First-principles data

A Cd vacancy (V_Cd) in AgCdAlTe3 (space group Cm) was studied in r2SCAN+rVV10 with HSE06 band edges (remark: further charges may be stable), where its (-1/-2) CTL above the VBM equals 0.43 eV and its (-1/-2) CTL below the CBM equals 0.90 eV.
Within GGA-PBEsol, GaAlN2 (space group P2/m) is found to have an atomic volume of 8.8 A^3/atom.
Within GGA-PBEsol, PrGaSe2 (space group Pm) is found to have a largest on-site spin moment of 1.937 μB.
Within SCC-DFTB+LJ (tight binding), n-butane (C4H10) (biaxially strained by -1.2% in the (001) plane) (remark: doubtful) is found to have a direction-averaged hole mass m_h (harmonic mean) of 4.474 m_0.